Calculated properties

cubic LaOs₄As₁₂ in Im3̄ was studied in r²SCAN, where its band centre from the Fermi level (filled shells, As 4s) equals -10.71 eV, its electrons per atom (filled shells, As 4p) equals 3.3 and its band centre from the Fermi level (filled shells, As 4p) equals -3.23 eV. tetragonal LaNiP₂ in I4̄m2 was studied in r²SCAN, where its band centre from the Fermi level (filled shells, P 3p) equals -3.38 eV. Y6Si2PSe3 in C2/m was studied in r²SCAN, where its band centre from the Fermi level (filled shells, Se 4p) equals -4.40 eV. orthorhombic Ba₂AgZrS₅ in Cmc2₁ was studied in r2SCAN+rVV10, where its band centre from the Fermi level (filled shells, S 3p) equals -2.14 eV. rhombohedral CsUSeS in R3m was studied in r2SCAN+rVV10, where its band centre from the Fermi level (filled shells, Se 4p) equals -3.49 eV, its electrons per atom (filled shells, S 3p) equals 4.7 and its band centre from the Fermi level (filled shells, S 3p) equals -4.01 eV. Within r2SCAN+rVV10, rhombohedral Pb₂AsAt in R3̄m is found to have a band centre from the Fermi level (filled shells, As 4p) of -2.67 eV, an electrons per atom (filled shells, At 6p) of 5.2 and a band centre from the Fermi level (filled shells, At 6p) of -3.06 eV. Within r²SCAN, FeNb4C2S4 in P2/m is found to have a band centre from the Fermi level (filled shells, S 3p) of -4.35 eV. Within r2SCAN+rVV10, orthorhombic Ba₄InBi₈ in Pmm2 is found to have a band centre from the Fermi level (filled shells, Bi 6s) of -10.68 eV, an electrons per atom (filled shells, Bi 6p) of 3.7 and a band centre from the Fermi level (filled shells, Bi 6p) of -2.21 eV. tetragonal EuFe₂P₂ in I4/mmm was studied in r²SCAN, where its band centre from the Fermi level (filled shells, P 3p) equals -4.11 eV. Within r2SCAN+rVV10, tetragonal CuGe₂Te₄ in P4̄2m is found to have a band centre from the Fermi level (filled shells, Te 5s) of -11.89 eV, an electrons per atom (filled shells, Te 5p) of 4.2 and a band centre from the Fermi level (filled shells, Te 5p) of -3.47 eV. rhombohedral InTiSe₂ in R3̄m was studied in r²SCAN, where its band centre from the Fermi level (filled shells, Se 4p) equals -3.56 eV. Within r2SCAN+rVV10, Ba2YSb2 in Ibam is found to have a band centre from the Fermi level (filled shells, Sb 5p) of -2.53 eV. tetragonal LaCu₄P₃ in P4/mmm was studied in r²SCAN, where its band centre from the Fermi level (filled shells, P 3p) equals -3.87 eV. orthorhombic Ba₇Al₄Sb₉ in Pmmn was studied in r2SCAN+rVV10, where its band centre from the Fermi level (filled shells, Sb 5p) equals -2.02 eV. Within r2SCAN+rVV10, KU2Se6 in Immm is found to have a band centre from the Fermi level (filled shells, Se 4p) of -2.81 eV. Within r2SCAN+rVV10, orthorhombic La₄Te₃S in Cmmm is found to have a band centre from the Fermi level (filled shells, Te 5p) of -3.84 eV, an electrons per atom (filled shells, S 3p) of 4.5 and a band centre from the Fermi level (filled shells, S 3p) of -4.74 eV.